Task: estimate the r²SCAN result for Na2UNpN4 [P2/m].
Answer: electron density-of-states effective mass 11 mₑ, electron effective density of states (Nc) at room temperature 9.8e+20 per cm³, gap to the next-higher conduction band in the same spin channel 0.44 eV, valence-band hole effective mass 2.9 mₑ, mh* (DOS) 12 mₑ and valence band effective density of states Nv at room temperature 1.1e+21 per cm³

Task: estimate the r²SCAN result for CsHSeO4 [P2_1/c].
Answer: electron density-of-states effective mass 0.60 mₑ, electron effective density of states (Nc) at room temperature 1.2e+19 per cm³, energy distance from the lowest conduction band to the next 0.95 eV, valence-band hole effective mass 23 mₑ, mh* (DOS) 18 mₑ and valence band effective density of states Nv at room temperature 1.9e+21 per cm³

Q: What does r2SCAN+rVV10 give for Cs2Ag2GeS4 [Fddd]?
A: The electron density-of-states effective mass is 0.37 mₑ, the electron effective density of states (Nc) at room temperature is 5.7e+18 per cm³, the energy distance from the lowest conduction band to the next is 0.80 eV, the valence-band hole effective mass is 1.7 mₑ, the mh* (DOS) is 3.1 mₑ and the valence band effective density of states Nv at room temperature is 1.4e+20 per cm³.

Task: estimate the r2SCAN+rVV10 result for SnP2Se6 [R3].
Answer: electron density-of-states effective mass 0.29 mₑ, electron effective density of states (Nc) at room temperature 3.9e+18 per cm³, energy distance from the lowest conduction band to the next 1.73 eV, valence-band hole effective mass 0.94 mₑ, mh* (DOS) 3.8 mₑ and valence band effective density of states Nv at room temperature 1.9e+20 per cm³